First-principles data

Sr3Ti2TaO9 (P-3m1) was studied in r²SCAN+U (remark: metallic, and in good metals electrons carry most of the heat), where its bulk-to-shear modulus ratio equals 1.71, its longitudinal wave velocity equals 7.28 km/s, its transverse speed of sound equals 4.18 km/s, its average sound velocity equals 4.64 km/s, its Debye temp. equals 596 K and its minimum lattice thermal conductivity equals 1.6 W/m-K. LaPdSb (P6_3/mmc) was studied in r²SCAN+rVV10 (remark: metallic, and in good metals electrons carry most of the heat), where its bulk-to-shear modulus ratio equals 2.48, its longitudinal wave velocity equals 4.11 km/s, its transverse speed of sound equals 2.11 km/s, its average sound velocity equals 2.36 km/s, its Debye temp. equals 240 K and its minimum lattice thermal conductivity equals 0.54 W/m-K. Within r²SCAN+rVV10, TlZrPS5 (P-1) is found to have a bulk-to-shear modulus ratio of 1.93, a longitudinal wave velocity of 2.83 km/s, a transverse speed of sound of 1.57 km/s, an average sound velocity of 1.75 km/s, a Debye temp. of 177 K and a minimum lattice thermal conductivity of 0.39 W/m-K. YAg7Al5 (Imm2) was studied in DFT-r2SCAN (remark: metallic, and in good metals electrons carry most of the heat), where its bulk-to-shear modulus ratio equals 2.33, its longitudinal wave velocity equals 4.70 km/s, its transverse speed of sound equals 2.46 km/s, its average sound velocity equals 2.75 km/s, its Debye temp. equals 316 K and its minimum lattice thermal conductivity equals 0.80 W/m-K. Sc4HfAl2 (R-3m) was studied in DFT-r2SCAN (remark: metallic, and in good metals electrons carry most of the heat), where its bulk-to-shear modulus ratio equals 1.90, its longitudinal wave velocity equals 5.17 km/s, its transverse speed of sound equals 2.87 km/s, its average sound velocity equals 3.20 km/s, its Debye temp. equals 343 K and its minimum lattice thermal conductivity equals 0.79 W/m-K. La2CrGa6 (Fm-3m) was studied in DFT-r2SCAN (remark: metallic, and in good metals electrons carry most of the heat), where its bulk-to-shear modulus ratio equals 1.67, its longitudinal wave velocity equals 4.38 km/s, its transverse speed of sound equals 2.53 km/s, its average sound velocity equals 2.81 km/s, its Debye temp. equals 304 K and its minimum lattice thermal conductivity equals 0.70 W/m-K. Ca6Sn2NSe (Fm-3m) was studied in r²SCAN+rVV10 (remark: metallic, and in good metals electrons carry most of the heat), where its bulk-to-shear modulus ratio equals 1.59, its longitudinal wave velocity equals 5.03 km/s, its transverse speed of sound equals 2.94 km/s, its average sound velocity equals 3.26 km/s, its Debye temp. equals 324 K and its minimum lattice thermal conductivity equals 0.68 W/m-K. Within DFT-r2SCAN, ZrFeCo4 (F-43m) (remark: metallic, and in good metals electrons carry most of the heat) is found to have a bulk-to-shear modulus ratio of 2.53, a longitudinal wave velocity of 5.80 km/s, a transverse speed of sound of 2.95 km/s, an average sound velocity of 3.30 km/s, a Debye temp. of 421 K and a minimum lattice thermal conductivity of 1.2 W/m-K. Within r²SCAN+rVV10, Sr4Sb3 (I-43d) (remark: metallic, and in good metals electrons carry most of the heat) is found to have a bulk-to-shear modulus ratio of 1.92, a longitudinal wave velocity of 3.57 km/s, a transverse speed of sound of 1.98 km/s, an average sound velocity of 2.20 km/s, a Debye temp. of 200 K and a minimum lattice thermal conductivity of 0.39 W/m-K. MgZrTi (Cmcm) was studied in DFT-r2SCAN (remark: metallic, and in good metals electrons carry most of the heat), where its bulk-to-shear modulus ratio equals 2.33, its longitudinal wave velocity equals 5.03 km/s, its transverse speed of sound equals 2.63 km/s, its average sound velocity equals 2.94 km/s, its Debye temp. equals 317 K and its minimum lattice thermal conductivity equals 0.75 W/m-K. Within DFT-r2SCAN, Hf2Zr2N3 (C2/m) (remark: metallic, and in good metals electrons carry most of the heat) is found to have a bulk-to-shear modulus ratio of 1.87, a longitudinal wave velocity of 6.08 km/s, a transverse speed of sound of 3.40 km/s, an average sound velocity of 3.78 km/s, a Debye temp. of 472 K and a minimum lattice thermal conductivity of 1.3 W/m-K. Y3Ag2Ga (P-3m1) was studied in DFT-r2SCAN (remark: metallic, and in good metals electrons carry most of the heat), where its bulk-to-shear modulus ratio equals 2.42, its longitudinal wave velocity equals 4.14 km/s, its transverse speed of sound equals 2.14 km/s, its average sound velocity equals 2.39 km/s, its Debye temp. equals 249 K and its minimum lattice thermal conductivity equals 0.57 W/m-K.